DFT results

## Tl3CeSb2S6 in No. 12
r2SCAN+rVV10 results
Tl 6s electron count per atom (filled states): 1.9
DOS-weighted average of E − E_F over occupied Tl 6s states: -5.50 eV
Tl 6p electron count per atom (filled states): 0.9
Ce 5d electron count per atom (filled states): 1.8
Ce 4f electron count per atom (filled states): 1.2
DOS-weighted average of E − E_F over occupied Ce 4f states: -0.39 eV

## delafossite CuAlO2 in No. 166
BLYP results
calculated band gap: 1.79 eV

## fcc Pt, platinum vacancy (V_{Pt}) diffusion, path: the easiest
r2SCAN on a learned potential's paths results
migration barrier: 1.22 eV

## WMo2Se6 in No. 187
r2SCAN+rVV10 shifted to the HSE06 gap results
calculated blueshift of the absorption onset from the bandgap: 0.39 eV
photon energy at which the direct absorption coefficient reaches 10 μm⁻¹: 2.00 eV
589 nm absorption coefficient due to k-conserving transitions: 13 per μm
ideal solar cell efficiency η (thickness L = 0.5 μm, direct absorption): 21.0 %